DFT (r2SCAN) gives Ga$_{3}$Ru$_{2}$Sr [Cmcm, #63] a L* value of 76, a redness (a*) of 2, a CIELAB b* of 15 and a chroma C* of 15.

DFT (r2SCAN) gives PtCuAg2 [P4mm] a L* value of 84, a redness (a*) of -1, a CIELAB b* of 5 and a chroma C* of 6.

DFT (r2SCAN) gives ReCaN$_{2}$ [P4/mmm, #123] a L* value of 78, a redness (a*) of -5, a CIELAB b* of -2 and a chroma C* of 5.

DFT (r2SCAN) predicts that GaZnAgCu [P4mm, #99] has a L* value of 91, a redness (a*) of 0.00, a CIELAB b* of 0.00 and a chroma C* of 0.00.

DFT (r2SCAN) predicts that Rh$_{4}$NiCo$_{3}$ [I4/mmm, #139] has a L* value of 86, a redness (a*) of 1, a CIELAB b* of 1 and a chroma C* of 1.

DFT (r2SCAN) predicts that Zr$_{2}$B [R3m, #160] has a L* value of 78, a redness (a*) of 5, a CIELAB b* of 2 and a chroma C* of 5.

DFT (r2SCAN) predicts that La2NiN [Cmcm] has a L* value of 74, a redness (a*) of -1, a CIELAB b* of 4 and a chroma C* of 4.

r2SCAN+rVV10 predicts that Ta$_{2}$CuSe$_{6}$ [C2/m, #12] has a L* value of 67, a redness (a*) of 3, a CIELAB b* of 6 and a chroma C* of 6.

DFT (r2SCAN) gives CaTi2Al20 [Fd-3m] a L* value of 88, a redness (a*) of 0.00, a CIELAB b* of 1 and a chroma C* of 1.

DFT (r2SCAN) predicts that Zn$_{3}$Tb [Pnma, #62] has a L* value of 78, a redness (a*) of 1, a CIELAB b* of 0.00 and a chroma C* of 1.

DFT (r2SCAN) predicts that AlZnCa$_{6}$ [I4/mmm, #139] has a L* value of 85, a redness (a*) of -1, a CIELAB b* of 21 and a chroma C* of 21.

DFT (r2SCAN) predicts that CuFe$_{4}$Ti$_{5}$ [P4/mmm, #123] has a L* value of 77, a redness (a*) of 2, a CIELAB b* of 1 and a chroma C* of 2.

DFT (r2SCAN) predicts that Rh$_{5}$ZrP [P4/mmm, #123] has a L* value of 77, a redness (a*) of 0.00, a CIELAB b* of -4 and a chroma C* of 4.

DFT (r2SCAN) gives Mo$_{4}$W$_{2}$V$_{5}$ [C2/m, #12] a L* value of 81, a redness (a*) of 0.00, a CIELAB b* of 2 and a chroma C* of 2.

DFT (r2SCAN) gives RhCuGa4 [I41/amd] a L* value of 81, a redness (a*) of 7, a CIELAB b* of 3 and a chroma C* of 7.

DFT (r2SCAN) gives Ni$_{2}$Nb$_{4}$C [Fd-3m, #227] a L* value of 79, a redness (a*) of -1, a CIELAB b* of 1 and a chroma C* of 2.